crystal, space group, case, theory, remark, "r2SCAN+U BTE lattice thermal conductivity κ_lat at 300 K, averaged over x, y and z [W/(m K)]", minimum over directions of the lattice thermal conductivity κ_l at 300 K from Boltzmann transport using r2SCAN with a Hubbard U correction [W/(m K)], "ratio of κ_ph along the most conductive direction to that along the least conductive (300 K, Boltzmann equation, r²SCAN+U)", "orientationally averaged lattice contribution to the thermal conductivity for a crystallite size of 20 nm at 300 K (DFT+U, r2SCAN functional) [W/(m K)]"
Mn4B6O13, "I-43m, no. 217", "temperature: 300, grain: 20", Boltzmann equation in r2SCAN+U, without scattering by spins, 16.71, 16.71, 1.00, 4.5